| formula | space group | case | functional | remark | result |
|---|---|---|---|---|---|
| Y4PdAg2Al | R-3m, no. 166 | - | DFT-r2SCAN | - | volume 23 Å^3/atom |
| iridium disulfide (IrS2) | P-1, no. 2 | - | r²SCAN+rVV10 | - | plasma frequency ω_p 0.26 eV; RMS Fermi velocity 1.69 ×10⁵ m/s; minimum plasma frequency 0.16 eV; largest principal value of ω_p 0.31 eV |
| V2Ni2Rh | C2/m, no. 12 | - | DFT-r2SCAN | - | ρλ along the worst axis 23.6 ×10⁻¹⁶ Ω m² |
| Ti10BSb6 | P-31m | interstitial O | DFT-r2SCAN | - | binding energy (BE) of one additional O atom 4.12 eV; change in cell volume induced by one extra oxygen atom 0.7 Å^3; O-induced change in net cell magnetic moment (one atom added) 0.00 Bohr magnetons |
| BaGa2Sb | P4mm, no. 99 | - | DFT-PBEsol | - | elastic-constant Debye temperature T_D 204.3 K |
| La6Ni6P17 | I-43m | - | DFT-r2SCAN | - | P 3p PDOS per atom integrated over occupied states 3.6; DOS-weighted average of E − E_F over occupied P 3p states -3.84 eV |
| chalcopyrite MgGeP2(001) on a tetragonal ZnSnAs2(100) substrate | - | - | r²SCAN+rVV10 | not checked against measurements | valence band offset (film relative to the substrate) -0.73 eV; conduction band offset (film relative to the substrate) 0.68 eV |
| La3Zn3Al8 | Immm, no. 71 | - | DFT-r2SCAN | - | plasma frequency ω_p 3.45 eV; RMS Fermi velocity 4.81 ×10⁵ m/s; ρ·λ 21.7 ×10⁻¹⁶ Ω m²; minimum plasma frequency 3.12 eV; largest principal value of ω_p 3.74 eV; resistivity scaling figure of merit ρλ for the best axis 19.7 ×10⁻¹⁶ Ω m² |
| BiTeSe | C2/m, no. 12 | - | r²SCAN+rVV10 | - | upper limit of the phonon spectrum 198 1/cm; maximum longitudinal phonon frequency at the Gamma point 190 1/cm; mean phonon frequency 97 1/cm; Debye temperature θ_D from the average phonon frequency 187 K; widest phononic band gap 33 1/cm; zero-point vibrational energy 18.1 meV per atom |
| CsKS | P4/nmm, no. 129 | (100) slab, 10.1-Å-thick slab | DFT-r2SCAN | - | surface formation energy 0.3 J m⁻² |
| anglesite (lead sulfate) | - | - | RPBE | - | high-frequency dielectric constant ε_∞ 3.26 |
| Zn2NiF6 | C2/m | - | r²SCAN+U | - | hull distance 105 meV per atom; calculated density 4.66 g/cc |
| In2Ga9Sn | P4/mmm | - | DFT-r2SCAN | - | interband part of Im ε(ω) at a photon energy of 0.5 eV 171; interband part of Im ε(ω) at a photon energy of 0.75 eV 54; interband part of Im ε(ω) at a photon energy of 1 eV 32; interband part of Im ε(ω) at a photon energy of 1.25 eV 29; interband part of Im ε(ω) at a photon energy of 1.5 eV 35; interband part of Im ε(ω) at a photon energy of 2 eV 19 |
| Y3NTe3 | P2_1/c, no. 14 | - | HSE06 with spin–orbit coupling | - | intrinsic S at T = 900 K (DOS scattering model) 834 μV K⁻¹ |
| HfRuCoGa | F-43m | - | PET-OMat-S (machine-learned potential) | - | lowest zone-centre optic mode frequency (negative when imaginary) 173.5 1/cm |
| C10H10Br6CuN2 | P-1, no. 2 | - | r²SCAN+rVV10 shifted to the HSE06 gap | - | calculated absorption threshold measured from the band-gap energy 0.16 eV; E_onset (direct absorption, α = 10/μm) 2.93 eV; direct-transition absorption coefficient α(589 nm) 0.00 per μm; theoretical maximum power conversion efficiency of a 0.5 μm thick solar cell from direct absorption 11.6 % |
| SrCa2PbBr8 | P2/m, no. 10 | - | r²SCAN+rVV10 | - | conduction-band density-of-states effective mass 5.7 m₀; conduction-band effective DOS at 300 K 3.4e+20 per cm³; energy separation between the two lowest conduction bands 0.04 eV; valence-band hole effective mass 1.2 m₀; density of states effective mass of holes 1.3 m₀; effective valence band density of states (300 K) 3.6e+19 per cm³ |
| Sr4CoRe2O12 | R-3m, no. 166 | - | r²SCAN+U | - | volume 13 Å^3/atom |
| Ag4AuF | P4/mmm | - | DFT-r2SCAN | - | 400–700 nm absorption cross section per volume of a sphere in water in the small-particle limit 41 μm²/μm³; 700–1350 nm absorption cross section per volume of a sphere in water in the small-particle limit 2.4 μm²/μm³ |
| tetragonal KAlF4(001) covered by monoclinic Lu2WO6(001), fit 2 | - | - | r²SCAN+rVV10 | - | interface separation energy 0.679 J m⁻²; minimum atom–atom distance between film and substrate 2.38 Å; interface dipole potential step ΔV 2.86 eV |
| LiNbO3-type zinc metatitanate | - | O self-interstitial (O_i), growth conditions giving the lowest defect formation energy | r²SCAN with HSE06 band edges | - | defect formation energy with E_F halfway between the VBM and CBM 3.32 eV |
| VNiRhGa | I-4m2, no. 119 | - | DFT-r2SCAN | - | 400–700 nm absorption cross section per volume of a sphere in water in the small-particle limit 8.6 μm²/μm³; 700–1350 nm absorption cross section per volume of a sphere in water in the small-particle limit 4.4 μm²/μm³ |
| NaGeVSe3 | P2_1/m, no. 11 | - | r²SCAN+rVV10 | - | hole effective mass along [010] 0.41 m₀; effective mass of holes at 4° to the c-axis 0.57 m₀; hole effective mass at 4 degrees from the direction perpendicular to the bc plane 3.4 m₀ |
| Ti2Pt3Zn2 | R-3m, no. 166 | - | DFT-r2SCAN | - | bulk elastic modulus 161 GPa |